First-principles data

DFT-r2SCAN run on Ti₃Ga/H-terminated diamond(110) interface finished: specific interface energy γ_i = 1.16 J/m^2
DFT-r2SCAN run on VRh₃/GaN(0001̄) interface finished: specific interface energy γ_i = 1.23 J/m^2
DFT-r2SCAN run on Gd₃Si₅/Ga₂AsSb(110) interface finished: specific interface energy γ_i = -0.13 J/m^2
DFT-r2SCAN run on RuZn₃/AlN(0001̄) interface finished: specific interface energy γ_i = 1.66 J/m^2
DFT-r2SCAN run on Mo₈P₅/Si(111) interface finished: specific interface energy γ_i = 1.09 J/m^2
DFT-r2SCAN run on NbPt2 on 3C-SiC(110) finished: specific interface energy γ_i = 1.83 J/m^2
DFT-r2SCAN run on TaIr₃/ZnO(0001) interface finished: specific interface energy γ_i = 0.87 J/m^2
DFT-r2SCAN run on VB on 6H-SiC(000-1) finished: specific interface energy γ_i = 3.14 J/m^2
DFT-r2SCAN run on Pt₃Ga/ZnO(0001) interface finished: specific interface energy γ_i = 0.90 J/m^2
DFT-r2SCAN run on TiCu₂Al/Si(100) interface finished: specific interface energy γ_i = 1.02 J/m^2
DFT-r2SCAN run on Ta₅Si₃/Si(111) interface, with segregated P finished: specific interface energy γ_i = 1.20 J/m^2
DFT-r2SCAN run on Er₅Si₃/Si(100) interface, with segregated Mo finished: specific interface energy γ_i = 0.72 J/m^2